Calculated properties

According to G0W0 from r2SCAN (with r2SCAN's spin-orbit coupling added), MgIn2S4 (magnesium indium sulfide) (Imma) has a minimum vertical band gap from one-shot GW with spin-orbit coupling of 2.36 eV and a theoretical energy of the minimum direct gap above E_g in G₀W₀ with SO coupling of 0.00 eV. According to PET-OMAD-S (machine-learned potential), rock-salt BaS (Fm-3m) (P = 6 GPa) has a mean phonon thermal conductivity κ_ph at a temperature of 300 K of 11.91 W/(m K) and a κ_l,avg (300 K, no isotope scattering) of 12.02 W/(m K). According to SCAN, CoPtCu2 intermetallic (P4mm) has a DOS near E_F (about ±0.4 eV) of 0.535 states/eV per atom, a spin polarization near the Fermi level of -38.23 % and a largest single-site spin moment (m_max) of 2.044 Bohr magnetons. According to PBE, the (110) surface plane of Pb7S6Se (C2/m) (8.3 Å thick film) has an E_vac − E_CBM of 3.5 eV. At the r²SCAN level, Y2NiAl4Si2 (yttrium nickel aluminum silicide) (I4/mmm) shows a shear modulus μ of 71 GPa and a Young's modulus of 172 GPa. At the PBEsol+DMFT at 600 K with a fixed double counting level, CaLaNi10 intermetallic (P6/mmm) (double counting: fixed, kelvin: 600) shows a DMFT magnetic-ion character of the band-edge states (lesser of the two edge values, 0 if there is no gap or a broad band defines it) of 0.0 %. According to r2SCAN+rVV10, GdAg2 (Imma) has a theoretical density of 9.48 g cm⁻³, a formation energy ΔE_cp relative to the most competing phases of 10 meV atom⁻¹, a cohesive energy of the solid of 3.78 eV per atom and a density of states at the Fermi energy of 0.57 per eV per atom. According to MACE-MPA-0 (machine-learned potential), TaMo3N4 (tantalum molybdenum nitride) (P-6m2) has a wavenumber of the lowest-lying optical phonon at the Brillouin zone centre (negative if imaginary) of 92.93 cm-1. According to a fit to the RPA's screening (on r2SCAN's bands), AgZnGaTe3 (silver zinc gallium telluride) (C222_1) has a screening parameter of 1.16 Å⁻¹. As measured, CdTe (F-43m) has a = 6.48 Å (zincblende, 300 K) and a density of 5.86 g/cm³ (cubic). At the PBEsol level, zinc-blende CdTe (F-43m) shows a cell length a of 6.492 angstrom, a theoretical density of 5.826 g cm⁻³, an average nearest-neighbour interatomic distance of 2.811 angstrom, a minimum first-shell distance around Te of 2.811 angstrom and a maximum first-shell Te–neighbour separation r_max of 2.811 angstrom. According to PBE, Na substituting for Hf (next to 6 Hf, 2 Nb and 4 Sc) in ScHf2Nb (Pmm2) (6.25% Na) has a cell length a of 3.126 angstrom, a lattice constant b of 4.982 angstrom, a unit-cell edge length c of 5.551 angstrom, an avg. dopant–NN distance (12 neighbors) of 3.158 angstrom and a change in average atomic volume of 0.251 %. At the HSE06 level, ScAl2N3 (scandium aluminum nitride) (Cmc2_1) shows a net magnetic moment μ of 0.0 μB/atom.